Simulation summary

PBE0 run on tetragonal GaAl₄N₂P₃ (I4̄m2) finished: unit cell volume = 314.3 Å³, number of atoms in the cell = 20, volume per atom = 15.71 Å³
r2SCAN run on rhombohedral NaAg₄As₂ (R3̄m) finished: volume of the unit cell (hexagonal axes) = 423.1 Å³, number of atoms in the cell = 21, volume per atom = 20.15 Å³
PBEsol run on tetragonal CuBS₂ (I4̄2d) finished: unit cell volume = 220.5 Å³, number of atoms in the cell = 16
r2SCAN run on wurtzite CdO (P63mc) finished: volume of the unit cell (4 atoms) = 65.88 Å³
PBE run on tetragonal Hf₃Ge₂ (P4/mbm) finished: conventional cell volume (10 atoms) = 190.5 Å³
r2SCAN+U+rVV10 run on triclinic CuV₂F₁₂ (P1̄) finished: unit cell volume (15 atoms) = 179.7 Å³
PBEsol run on monoclinic GeSbAs₂ (Cm) finished: cell volume V (Z = 2) = 180.1 Å³
MACE-MPA-0 (machine-learned potential) run on Ge2SiC3 (P3m1) finished: unit cell volume = 72.90 Å³, number of atoms in the cell = 6
LDA run on trigonal W₃TiSe₅Te₃ (P3m1) finished: cell volume V (12 atoms) = 259.3 Å³
PBEsol run on fcc Cu finished: unit-cell volume = 45.43 Å³, number of atoms in the cell = 4, volume per atom = 11.36 Å³
r2SCAN+rVV10 run on tetragonal Rb₃KTe₂ (P4̄m2) finished: cell volume V = 295.7 Å³, number of formula units Z = 1, volume per atom = 49.28 Å³
r2SCAN run on monoclinic MgAg₂Zn₄ (Cm) finished: conventional cell volume (Z = 4) = 447.2 Å³
MACE-MPA-0 (machine-learned potential) run on ZnO (P42/mmc) finished: cell volume V (4 atoms) = 49.19 Å³
BEEF-vdW run on orthorhombic K₃TlO₂ (Iba2) finished: unit cell volume = 598.3 Å³, number of atoms in the cell = 24
PBE run on La2Cr3Au9 (P-4m2) finished: cell volume V (Z = 1) = 277.1 Å³
r2SCAN run on Sm3Mg2Al (P4/mmm) finished: unit cell volume (Z = 1) = 164.1 Å³
PBEsol run on SrIn2 (P4/nmm) finished: conventional cell volume (6 atoms) = 181.6 Å³
r2SCAN+rVV10 run on Tl2Nb2O7 (Fd-3m) finished: unit cell volume = 1189 Å³, number of formula units Z = 8, volume per atom = 13.51 Å³
r2SCAN+D4 run on monoclinic La₆P₂SeS₃ (C2) finished: volume of the conventional unit cell = 637.6 Å³, number of formula units Z = 2, volume per atom = 26.57 Å³
PET-MAD-S 1.6 (machine-learned potential) run on orthorhombic Ta₅Au (Cmmm) finished: volume of the conventional unit cell (Z = 2) = 213.2 Å³
r2SCAN+U+rVV10 run on orthorhombic FeAlO₂Cl₂ (Pmm2) finished: unit cell volume = 93.30 Å³, number of formula units Z = 1
r2SCAN run on orthorhombic Pt₂RhGe (Fmmm) finished: volume of the unit cell (32 atoms) = 472.6 Å³
r2SCAN run on HfZrO2 (P-6) finished: unit cell volume = 151.9 Å³, number of atoms in the cell = 12, volume per atom = 12.66 Å³
r2SCAN run on YGe2 (Cmmm) finished: cell volume (12 atoms) = 257.9 Å³